1. CaMgAl3 in I-4m2: r2SCAN meta-GGA reflectivity (450 nm) 65 %, reflectivity (550 nm) 59 %, reflectivity (633 nm) 60 %, reflectivity (650 nm) 59 %